Calculated properties

Formula, Method, Remark, Result
P63/mmc Ti(10-10) on Fm-3m BaS(100), r2SCAN+rVV10, this method failed a lab check: work of separation, ideal work of separation (W_sep) 1.62 J/m^2
InGaSb2(100) [zincblende (110)]/SnSe(010) (Cmcm) junction, r2SCAN+rVV10, -, ideal work of separation (W_sep) 0.385 J/m^2; minimum atom–atom distance between film and substrate 3.18 Å; interfacial dipole shift 0.248 eV
Rh2O3(010)/Gd3GaO6(110) junction, r2SCAN+rVV10, -, ideal work of separation (W_sep) 2.24 J/m^2; minimum atom–atom distance between film and substrate 2.04 Å; interfacial dipole shift 1.24 eV
"P4/mbm Mo3B2(100) on R-3m As(0001), fit 2", r2SCAN+rVV10, -, ideal work of separation (W_sep) 2.69 J/m^2; minimum atom–atom distance between film and substrate 2.13 Å; work function difference (Mo3B2 minus As) -0.481 eV
InAs(111)A/Mg4Ta2O9(0001) junction, r2SCAN+rVV10, -, ideal work of separation (W_sep) 0.853 J/m^2; minimum atom–atom distance between film and substrate 2.42 Å; interfacial dipole shift 1.66 eV
I4mm BaSrTi2O6(110) [perovskite (100)] on Pnma Sb2Se3(100), r2SCAN+rVV10, -, ideal work of separation (W_sep) 0.40 J/m^2; minimum atom–atom distance between film and substrate 2.67 Å; interfacial dipole shift 0.41 eV
Pt(111)/HfSi(210) (FeB type) interface, r2SCAN+rVV10, this method failed its lab check, separation work 4.76 J/m^2; metal–substrate work of adhesion W_a (not exceeding 2σ_metal) 4.20 J/m^2; contact angle 0 degrees
Na2S(111)/MoSe2(0001) junction, r2SCAN+rVV10, -, ideal work of separation (W_sep) 0.287 J/m^2; minimum atom–atom distance between film and substrate 3.00 Å; interfacial dipole shift -0.803 eV
TlBiS2(0001)/BaCu2S2(101) junction, r2SCAN+rVV10, -, ideal work of separation (W_sep) 0.663 J/m^2; minimum atom–atom distance between film and substrate 2.90 Å; interfacial dipole shift -1.18 eV
bilayer ZrNI, r2SCAN+rVV10, -, work of adhesion (W_ad) 0.246 J/m^2; k_s 14.1 GPa/nm; vertical gap between the layers' outermost atomic centres 3.172 Å
tetragonal BaTiO3(100)/BaSrTi2O6(110) [perovskite (100)] junction, r2SCAN+rVV10, -, ideal work of separation (W_sep) 2.63 J/m^2; minimum atom–atom distance between film and substrate 2.03 Å
P-3m1 La2O2Se(01-11) on P4mm BaTiO3(100), r2SCAN+rVV10, -, ideal work of separation (W_sep) 1.50 J/m^2; minimum atom–atom distance between film and substrate 1.96 Å; interfacial dipole shift -0.800 eV
Sc(0001)/NiSi(111) (MnP type) interface, r2SCAN+rVV10, this method failed its lab check, separation work 4.03 J/m^2; metal–substrate work of adhesion W_a (not exceeding 2σ_metal) 3.00 J/m^2; contact angle 0 degrees
ThTe(110)/Hf(0001) junction, r2SCAN+rVV10, -, ideal work of separation (W_sep) 2.49 J/m^2; minimum atom–atom distance between film and substrate 2.87 Å; work function difference (ThTe minus Hf) -2.02 eV
C2/m CuAl(11-2) on P42/mnm GeO2(110), r2SCAN+rVV10, this method failed a lab check: work of separation, ideal work of separation (W_sep) 1.64 J/m^2
TiN(100)/NdHg(100) junction, r2SCAN+rVV10, -, ideal work of separation (W_sep) 1.77 J/m^2; minimum atom–atom distance between film and substrate 2.49 Å; work function difference (TiN minus NdHg) -0.379 eV
PdGa(100)/ZnSiAs2(100) junction, r2SCAN+rVV10, this method failed a lab check: work of separation, ideal work of separation (W_sep) 1.12 J/m^2
Ru5Si3(110)/WC(10-11) junction, r2SCAN+rVV10, -, ideal work of separation (W_sep) 5.16 J/m^2; minimum atom–atom distance between film and substrate 1.98 Å; work function difference (Ru5Si3 minus WC) 0.53 eV
Mo(110)/SiO2(0001) (quartz structure) interface, r2SCAN+rVV10, this method failed a lab check: a work of adhesion's change between two substrates, separation work 0.310 J/m^2; metal–substrate work of adhesion W_a (not exceeding 2σ_metal) 0.312 J/m^2; contact angle 155 degrees
P4/mbm Nb3Si2(100) on P63mc CdSe(10-10), r2SCAN+rVV10, this method failed a lab check: work of separation, ideal work of separation (W_sep) 1.82 J/m^2
Hf2S(0001)/PtSi(011) junction, r2SCAN+rVV10, -, ideal work of separation (W_sep) 4.25 J/m^2; minimum atom–atom distance between film and substrate 2.60 Å; work function difference (Hf2S minus PtSi) -0.514 eV
"FeRh(110)/Cu(110) junction, coincidence cell 4", r2SCAN+rVV10, -, ideal work of separation (W_sep) 3.33 J/m^2; minimum atom–atom distance between film and substrate 2.38 Å; work function difference (FeRh minus Cu) 0.430 eV
Cm B4C(010) on Fm-3m PbSe(100), r2SCAN+rVV10, -, ideal work of separation (W_sep) 2.18 J/m^2; minimum atom–atom distance between film and substrate 2.01 Å
"Fm-3m Al(100) on I4/mmm Ba2SnO4(001), fit 2", r2SCAN+rVV10, this method failed a lab check: work of separation, ideal work of separation (W_sep) 0.791 J/m^2